Simulation summary

phonons at Γ and the response to a field (r2SCAN) run on ZnGaAlGeN4 [I-4], temperature: 600, bands: hse06, carriers: holes, doping: 21 finished: static permittivity, as AMSET was given it = 9.4, polar phonon's effective energy = 90 meV
phonons at Γ and the response to a field (r2SCAN) run on In1 Sb1 Te1 [No. 62], temperature: 600, bands: hse06, carriers: electrons, doping: 19 finished: static permittivity, as AMSET was given it = 14.8, polar phonon's effective energy = 18 meV